DFT results

Sc$_4$Ge$_3$ (#220)
functional: Boltzmann equation in the hybrid HSE06
mean relative phonon linewidth at room temperature (HSE06): 0.8 %